First-principles data

crystal  symmetry  functional  frequency of the highest polar LO mode [cm^-1]
K2CrH2F8  P2_1/c, monoclinic  r2SCAN+U and HSE06  3096